DFT results

Compound; Space group; Method; Result
C5H5O4Cl; P-1; r2SCAN+SOC; "spin-orbit-induced spin splitting in the valence band 0.00 meV; valence-band spin-splitting coefficient α 0.00 eV Å; energy separation of the spin-split conduction bands 0.00 meV; spin-splitting parameter α of the conduction band 0.00 eV Å"
K2CaGeCl6; R3; r2SCAN+SOC; "spin-orbit-induced spin splitting in the valence band 0.00 meV; energy separation of the spin-split conduction bands 10 meV; spin-splitting parameter α of the conduction band 0.11 eV Å"
PtRb2Cl4; P4/mmm; r2SCAN+SOC; "spin-orbit-induced spin splitting in the valence band 0.00 meV; valence-band spin-splitting coefficient α 0.00 eV Å; energy separation of the spin-split conduction bands 0.00 meV; spin-splitting parameter α of the conduction band 0.00 eV Å"
Bi4CaSi3O13; P6_3; r2SCAN+SOC; "spin-orbit-induced spin splitting in the valence band 12 meV; energy separation of the spin-split conduction bands 110 meV"
C16H13ClO2; P2_1; r2SCAN+SOC; "spin-orbit-induced spin splitting in the valence band 0.00 meV; energy separation of the spin-split conduction bands 0.00 meV"
K2AuI5O15; Cmc2_1; r2SCAN+SOC; "spin-orbit-induced spin splitting in the valence band 13 meV; valence-band spin-splitting coefficient α 0.09 eV Å; energy separation of the spin-split conduction bands 34 meV; spin-splitting parameter α of the conduction band 0.20 eV Å"
CsRbSe2H2; Pm; r2SCAN+SOC; "spin-orbit-induced spin splitting in the valence band 0.00 meV; valence-band spin-splitting coefficient α 0.07 eV Å; energy separation of the spin-split conduction bands 0.00 meV"
InLiRb2H6; Fm-3m; r2SCAN+SOC; "spin-orbit-induced spin splitting in the valence band 0.00 meV; valence-band spin-splitting coefficient α 0.00 eV Å; energy separation of the spin-split conduction bands 0.00 meV; spin-splitting parameter α of the conduction band 0.00 eV Å"
HfSrO3; P4/mbm; r2SCAN+SOC; "spin-orbit-induced spin splitting in the valence band 0.00 meV; valence-band spin-splitting coefficient α 0.00 eV Å; energy separation of the spin-split conduction bands 0.00 meV; spin-splitting parameter α of the conduction band 0.00 eV Å"
BaKAsS4; P2_1/m; r2SCAN+SOC; "spin-orbit-induced spin splitting in the valence band 0.00 meV; valence-band spin-splitting coefficient α 0.00 eV Å; energy separation of the spin-split conduction bands 0.00 meV; spin-splitting parameter α of the conduction band 0.00 eV Å"
ZrLiNaSe3; P2_1/m; r2SCAN+SOC; "spin-orbit-induced spin splitting in the valence band 0.00 meV; valence-band spin-splitting coefficient α 0.00 eV Å; energy separation of the spin-split conduction bands 0.00 meV; spin-splitting parameter α of the conduction band 0.00 eV Å"
PtSrGeO5; C2/c; r2SCAN+SOC; "spin-orbit-induced spin splitting in the valence band 0.00 meV; valence-band spin-splitting coefficient α 0.00 eV Å; energy separation of the spin-split conduction bands 0.00 meV; spin-splitting parameter α of the conduction band 0.00 eV Å"
C5H8N6O; P-1; r2SCAN+SOC; "spin-orbit-induced spin splitting in the valence band 0.00 meV; valence-band spin-splitting coefficient α 0.00 eV Å; energy separation of the spin-split conduction bands 0.00 meV; spin-splitting parameter α of the conduction band 0.00 eV Å"
RbNa2SbF6; R3; r2SCAN+SOC; "spin-orbit-induced spin splitting in the valence band 2 meV; energy separation of the spin-split conduction bands 0.00 meV; spin-splitting parameter α of the conduction band 0.09 eV Å"
TaKF6; P4_2/mcm; r2SCAN+SOC; "spin-orbit-induced spin splitting in the valence band 0.00 meV; valence-band spin-splitting coefficient α 0.00 eV Å; energy separation of the spin-split conduction bands 0.00 meV; spin-splitting parameter α of the conduction band 0.00 eV Å"
KScSiS4; P21; r2SCAN+SOC; "spin-orbit-induced spin splitting in the valence band 5 meV; energy separation of the spin-split conduction bands 0.00 meV"
Li2SrSiO4; I-42m; r2SCAN+SOC; "spin-orbit-induced spin splitting in the valence band 0.00 meV; energy separation of the spin-split conduction bands 0.00 meV"
SnB2O3F2; P31m; r2SCAN+SOC; "spin-orbit-induced spin splitting in the valence band 0.00 meV; energy separation of the spin-split conduction bands 0.00 meV"
SrNa10Si12; I-43m; r2SCAN+SOC; "spin-orbit-induced spin splitting in the valence band 0.00 meV; energy separation of the spin-split conduction bands 0.00 meV"
Cs4PdP2O8; P-1; r2SCAN+SOC; "spin-orbit-induced spin splitting in the valence band 0.00 meV; valence-band spin-splitting coefficient α 0.00 eV Å; energy separation of the spin-split conduction bands 0.00 meV; spin-splitting parameter α of the conduction band 0.00 eV Å"
C16H19NO2; P21; r2SCAN+SOC; "spin-orbit-induced spin splitting in the valence band 0.00 meV; energy separation of the spin-split conduction bands 0.00 meV"
CdCeK2S4; P2/m; r2SCAN+SOC; "spin-orbit-induced spin splitting in the valence band 0.00 meV; valence-band spin-splitting coefficient α 0.00 eV Å; energy separation of the spin-split conduction bands 0.00 meV; spin-splitting parameter α of the conduction band 0.00 eV Å"
C12H16Cs2N12O16Zn; C2/m; r2SCAN+SOC; "spin-orbit-induced spin splitting in the valence band 0.00 meV; valence-band spin-splitting coefficient α 0.00 eV Å; energy separation of the spin-split conduction bands 0.00 meV; spin-splitting parameter α of the conduction band 0.00 eV Å"
Sn2SiS4; P2_1/m; r2SCAN+SOC; "spin-orbit-induced spin splitting in the valence band 0.00 meV; valence-band spin-splitting coefficient α 0.00 eV Å; energy separation of the spin-split conduction bands 0.00 meV; spin-splitting parameter α of the conduction band 0.00 eV Å"
Zr7MnCs3Cl20; R-3c; r2SCAN+SOC; "spin-orbit-induced spin splitting in the valence band 0.00 meV; valence-band spin-splitting coefficient α 0.00 eV Å; energy separation of the spin-split conduction bands 0.00 meV; spin-splitting parameter α of the conduction band 0.00 eV Å"
CdBi2PbO6; R3; r2SCAN+SOC; "spin-orbit-induced spin splitting in the valence band 15 meV; energy separation of the spin-split conduction bands 86 meV"
VBiO4; C2/c; r2SCAN+SOC; "spin-orbit-induced spin splitting in the valence band 0.00 meV; valence-band spin-splitting coefficient α 0.00 eV Å; energy separation of the spin-split conduction bands 0.00 meV; spin-splitting parameter α of the conduction band 0.00 eV Å"
Tl3SeI; P6_3/mmc; r2SCAN+SOC; "spin-orbit-induced spin splitting in the valence band 0.00 meV; valence-band spin-splitting coefficient α 0.00 eV Å; energy separation of the spin-split conduction bands 0.00 meV; spin-splitting parameter α of the conduction band 0.00 eV Å"
ZnCs6F8; R-3; r2SCAN+SOC; "spin-orbit-induced spin splitting in the valence band 0.00 meV; valence-band spin-splitting coefficient α 0.00 eV Å; energy separation of the spin-split conduction bands 0.00 meV; spin-splitting parameter α of the conduction band 0.00 eV Å"
Cs3HSe; Pmmn; r2SCAN+SOC; "spin-orbit-induced spin splitting in the valence band 0.00 meV; valence-band spin-splitting coefficient α 0.00 eV Å; energy separation of the spin-split conduction bands 0.00 meV; spin-splitting parameter α of the conduction band 0.00 eV Å"
C13H14FNO2S2Si; P-1; r2SCAN+SOC; "spin-orbit-induced spin splitting in the valence band 0.00 meV; valence-band spin-splitting coefficient α 0.00 eV Å; energy separation of the spin-split conduction bands 0.00 meV; spin-splitting parameter α of the conduction band 0.00 eV Å"
CsRbCeF6; P-31c; r2SCAN+SOC; "spin-orbit-induced spin splitting in the valence band 0.00 meV; valence-band spin-splitting coefficient α 0.00 eV Å; energy separation of the spin-split conduction bands 0.00 meV; spin-splitting parameter α of the conduction band 0.00 eV Å"